Computed values

crystal & space group & case & functional & E$_g$(G0W0) − E$_g$(HSE06) [eV] \\
\hline
SrCrHO2 & P4/mmm & - & derived from spin-polarised G0W0 from HSE06 & 0.42 \\
Ta$_2$O$_3$Cl$_3$ & P4/mmm, #123 & start: HSE06 & derived from G0W0 from HSE06 & 1.16 \\